DFT results

## CoMnP2 [#11]
r2SCAN meta-GGA results
Co quadrupolar coupling constant CQ (absolute value): 11.6 MHz
highest Co NQR frequency: 2.40 MHz